{"compound": "hexagonal HfPtSi", "space_group": "P63mc", "method": "r2SCAN", "density of states within about 0.2 eV of the Fermi level [states/eV per atom]": 0.207, "Drude plasma energy (in the basal plane) [eV]": 2.382, "resistivity times mean free path, ρλ (mean over directions) [10⁻¹⁶ Ω m²]": 48.15, "resistivity times mean free path, ρλ (in the basal plane) [10⁻¹⁶ Ω m²]": 46.54}